Simulation summary

| Crystal | Space group | Case | Theory | Remark | Result |
|---|---|---|---|---|---|
| Bi₃NbO₇ | C222₁ | - | r²SCAN | - | E_form -1.83 eV/atom |
| HoUSe4 | C2/m | - | r2SCAN+rVV10 | 4f levels left out | hull distance 62 meV atom⁻¹; calculated density 6.72 g/cm^3; total magnetic moment without the 4f contribution 0.00 μB per formula unit |
| NbMo2 | I4/mmm | - | r²SCAN | - | R(450 nm) 60 %; R(550 nm) 56 %; R(633 nm) 58 %; R(650 nm) 59 % |
| Gd₃Ru₂Ge₃ | Cmcm | - | r²SCAN | - | rigidity modulus 54.4 GPa; elastic modulus 138 GPa; Poisson's ratio ν 0.27; calculated density 9.02 g/cm^3; hydrostatic bulk modulus 101 GPa; universal anisotropic index 0.25 |
| H₂AlBr₅ | P1 | - | HSE06+D3 | - | theoretical smallest valence-to-conduction band gap at the same k-point 5.641 eV |
| Hf₄CoP | P4/mcc | (100) face, half a plane of P termination above Hf | r²SCAN | - | azimuthally averaged tensile surface stress -0.2 N/m |
| GdRh2 | Fd-3m | - | Meep, on r2SCAN | - | 365 nm extinction ratio as a wire-grid polarizer 29.7 dB; transmission of the wire grid at 365 nm 67 % |
| PtPdV₆Si₄ | Pm | -1% [010] uniaxial strain | HSE | - | DOS near E_F (about ±0.4 eV) 0.418 states/eV per atom; strain-induced change in total energy 0.660 meV atom⁻¹; σ (uniaxial, tension positive) -1.468 GPa |